DFT results

HSE06 gives LiFeHfZrO$_{6}$ [R3] a volume of the conventional unit cell (hexagonal axes, 30 atoms) of 342.9 Å³. r2SCAN gives BaLuCuFeO$_{5}$ [P4mm] a unit cell volume (9 atoms) of 113.5 Å³. r2SCAN predicts that CaLa$_{2}$In [P4/mmm] has a cell volume of 132.0 Å³ and a number of formula units Z of 1. PET-OMat-S (machine-learned potential) gives CaCu2GaGe [I4mm] a unit cell volume (10 atoms) of 179.3 Å³.